Simulation summary

Crystal, Symmetry, System, Theory, Remark, net magnetization [Bohr magnetons per atom]
Al2ZnSe4, I4122, -, r²SCAN, -, 0.00
PdClF3, P1, -, r²SCAN+rVV10, -, 0.00
SnV3O8, P2, -, HSE, -, 0.25
NbLuN2, P63/mmc, -, rev-vdW-DF2, -, 0.00
YHf2N, P63/mmc, -, r²SCAN, the magnetic order is undecided, 0.31
NiPdPtCo, P2/m, -, GGA-PBEsol, -, 0.81
V5Cr2Hg2, I4/mmm, -, r²SCAN, -, 0.24
InPtRh2, I4/mmm, -, r²SCAN, -, 0.21
C15 Mg2La, -, -, r²SCAN, -, 0.00
Ca2TeI2, R-3m, -, HSE06+D3, -, 0.00
Rb2MnI4, I4/mmm, -, HSE, -, 0.00
Nb3C2H, Immm, -, r²SCAN, -, 0.00
manganese cordierite Al4Mn2Si5O18, -, -, r²SCAN+U, the magnetic order is undecided, 0.00
Mn3Sr5O12F, P63/m, -, r²SCAN+U, -, 0.29
Al3ReTi2, P63/mmc, -, r²SCAN, -, 0.00
Mn3K2Po4, Ibam, -, r²SCAN+rVV10, -, 0.00
PuNa2Cs3Cl9, P-3m1, -, r²SCAN+rVV10, -, 0.27
Mn3AsCl2Br, Pm, lattice parameters set to Cd3AsCl2Br values, r²SCAN, -, 2.14
GaFe2La, P63/mmc, lattice parameters set to LaFe2Si values, LDA, -, 0.68
SnCoFeV, F-43m, -, GGA-PBEsol, -, 0.50
C6H5O4N3, P21/c, -, r²SCAN+rVV10, -, 0.00
HfAl2Te5, Pnma, -, r²SCAN+rVV10, -, 0.00
Zn2Pt9V, P4/mmm, -, r²SCAN, -, 0.00
AuCo4Ta, F-43m, -, GGA-PBEsol, doubtful, 0.47